Calculations on RhMn2Ti [P4/mmm] with r2SCAN yield a density of 7.49 g/cm³, an energy above competing phases of 41 meV/atom, a cohesive energy of 4.56 eV/atom and a states at Fermi level of 0.59 per eV per atom.
With r2SCAN+rVV10, we obtain for wurtzite ZnO [P63mc] a density of 5.77 g/cm³, an energy above competing phases of -954 meV/atom and a cohesive energy of 3.93 eV/atom. In the lab, it shows a density of 5.68 g/cm³ (zincite, specific gravity) and a cohesive energy of 728.18 kJ/mol (atomisation enthalpy at 298 K).
With r2SCAN, we obtain for amorphous Co88B12 (remark: a learned potential made the glass) a density of 8.59 g/cm³.
With r2SCAN+rVV10, we obtain for amorphous (Al2O3)0.279(HfO2)0.529(La2O3)0.191 (remark: a learned potential made the glass) a density of 6.45 g/cm³.